formula & symmetry & method & result \\
\hline
CaTh2Sb3 & Immm & r²SCAN & theoretical density 7.39 g/cm³; energy relative to the most stable decomposition products 0 meV/atom; crystal binding energy relative to isolated atoms 4.79 eV atom⁻¹; DOS at the Fermi level 0.40 per eV per atom \\
Mg3NiFe2O4(BO3)2 & Pbam & r2SCAN+U & theoretical density 4.12 g/cm³; energy relative to the most stable decomposition products 8 meV/atom \\
Ga10WO15Se2 & Pm & HSE06+D3 & theoretical density 6.65 g/cm³; energy relative to the most stable decomposition products 33 meV/atom \\
Al8As7N & F-43m & r²SCAN & theoretical density 3.74 g/cm³; energy relative to the most stable decomposition products 166 meV/atom; crystal binding energy relative to isolated atoms 3.94 eV atom⁻¹ \\
tetragonal Ga9Mg3O16 & P-4m2 & r²SCAN & theoretical density 5.40 g/cm³; energy relative to the most stable decomposition products 66 meV/atom; crystal binding energy relative to isolated atoms 4.95 eV atom⁻¹; DOS at the Fermi level 0.05 per eV per atom \\
tetragonal ordered SrPt2Sb1.5As0.5 & P-4m2 & r²SCAN & theoretical density 10.3 g/cm³ \\
84.2SiO$_{2}$-5.3La$_{2}$O$_{3}$-10.5MgO glass (mol%) & - & a learned potential & mass per unit volume 2.665 g/cm³; number density 66.895 atoms/nm³; coordination number averaged over all cations 4.287 \\
InO & I4/mmm & r2SCAN+rVV10 & theoretical density 6.03 g/cm³; crystal binding energy relative to isolated atoms 4.32 eV atom⁻¹ \\